Computed values

[r2SCAN+SOC] RuSbP (space group Pmn21) (remark: The undoped crystal's own electrons and holes change the coefficient by 10 μV/K or more up to 10¹⁸ per cm³ at 300 K, up to 10²⁰ at 600 K and up to 10²⁰ at 900 K, and the second set's often at heavier doping and lower temperature too. Those values hang on the gap, and on giving electrons and holes the same relaxation time. r2SCAN usually makes a gap too narrow. HSE06 gives these bands a gap of 0.61 eV): Sc (undoped, 300 K) = 326 μV K⁻¹, Sc (undoped, 600 K) = 196 μV K⁻¹, Sc (undoped, 900 K) = 153 μV K⁻¹